First-principles data

According to r²SCAN+rVV10, the tetragonal CdSnAs₂(100)/cubic CdS(100) interface, coincidence cell 2 has a work of separation of 1.97 J/m² and a shortest distance across of 2.48 Å. According to r2SCAN meta-GGA, CaPdIn3 (space group Pnma) has a states at the Fermi level per eV per atom of its element (Ca 3d) of 0.31, a states at the Fermi level per eV per atom of its element (Pd 4d) of 0.16, a states at the Fermi level per eV per atom of its element (In 5s) of 0.051 and a states at the Fermi level per eV per atom of its element (In 5p) of 0.31.